Calculations on hexagonal LaGa2 (space group P6/mmm, No. 191) (uniaxial strain ε = +1% along [1-100]) with HISS yield an electronic density of states near the Fermi level (within about 0.2 eV) of 0.376 states/eV per atom, an avg. Fermi velocity vF of 6.465 10⁵ m/s, an energy difference ΔE with respect to the unstrained lattice of 1.260 meV atom⁻¹ and a uniaxial stress (+ tensile, − compressive) of 1.680 GPa.
With mBEEF, we obtain for A15 Mo3Al (space group Pm-3n, No. 223) an electronic density of states near the Fermi level (within about 0.2 eV) of 0.438 states/eV per atom.
Calculations on RuSn2 (space group I4/mcm) (-1% biaxial strain in the (110) plane) with HSE06 yield an electronic density of states near the Fermi level (within about 0.2 eV) of 0.459 states/eV per atom, an energy difference ΔE with respect to the unstrained lattice of 3.438 meV atom⁻¹ and a mean in-plane stress (negative in compression) of -2.841 GPa.
With LDA (VWN), we obtain for RhSn2 (space group Fm-3m) an electronic density of states near the Fermi level (within about 0.2 eV) of 0.402 states/eV per atom and an avg. Fermi velocity vF of 8.197 10⁵ m/s.
Calculations on the (11-20) facet of hexagonal CrIr (space group P-6m2, No. 187) (4.0 Å slab) with r²SCAN+rVV10 (remark: doubtful: the cells may be in different spin or electronic states, so their differences needn't come from the stated change) yield an electronic density of states near the Fermi level (within about 0.2 eV) of 0.922 states/eV per atom.
With r²SCAN+SOC, we obtain for Cu8AgAu (space group P2/m) an electronic density of states near the Fermi level (within about 0.2 eV) of 0.273 states/eV per atom.
With r2SCAN, we obtain for rhombohedral Ge3Si4C3 (space group R3m, No. 160) (uniaxial strain ε = +1.5% along [11-20]) an electronic density of states near the Fermi level (within about 0.2 eV) of 0.119 states/eV per atom, an energy difference ΔE with respect to the unstrained lattice of 1.546 meV atom⁻¹ and a uniaxial stress (+ tensile, − compressive) of 2.231 GPa.
Calculations on rutile TaO2 (space group P42/mnm) with vdW-DF3-opt1 yield an electronic density of states near the Fermi level (within about 0.2 eV) of 0.385 states/eV per atom.
With LDA, we obtain for cubic LaYPdCu (space group F-43m, No. 216) an electronic density of states near the Fermi level (within about 0.2 eV) of 0.842 states/eV per atom.
With HSEsol, we obtain for orthorhombic Au3Ag4 (space group Immm, No. 71) (uniaxial strain ε = +1.2% along [010]) an electronic density of states near the Fermi level (within about 0.2 eV) of 0.203 states/eV per atom, an energy difference ΔE with respect to the unstrained lattice of 0.490 meV atom⁻¹ and a uniaxial stress (+ tensile, − compressive) of 0.725 GPa.
Calculations on Heusler DyPd2Pb with HSE06 yield an electronic density of states near the Fermi level (within about 0.2 eV) of 1.757 states/eV per atom, a spin polarization near EF of -77.20 % and a largest single-site spin moment (m_max) of 5.017 Bohr magnetons.
Calculations on the (10-10) facet of trigonal MgRh3In2 (space group P-3m1, No. 164) (3.9 Å slab) with HSE06 yield an electronic density of states near the Fermi level (within about 0.2 eV) of 0.541 states/eV per atom.
With LDA+SOC, we obtain for tetragonal MoPt2Ag (space group P4/mmm, No. 123) an electronic density of states near the Fermi level (within about 0.2 eV) of 0.539 states/eV per atom.
Calculations on TaRh3 (space group P63/mmc) (on the lattice of WRh3) with LDA yield an electronic density of states near the Fermi level (within about 0.2 eV) of 0.641 states/eV per atom.
Calculations on orthorhombic InGaAl2Sb4 (space group P222, No. 16) (applied [010]–[100] shear of +1.12%) with r2SCAN yield an electronic density of states near the Fermi level (within about 0.2 eV) of 0.344 states/eV per atom, an energy difference ΔE with respect to the unstrained lattice of 0.345 meV atom⁻¹ and a shear stress component of 0.371 GPa.
With r2SCAN, we obtain for the (10-10) surface of IrGa2 (space group P-62m) (12.3 Å film) an electronic density of states near the Fermi level (within about 0.2 eV) of 0.390 states/eV per atom.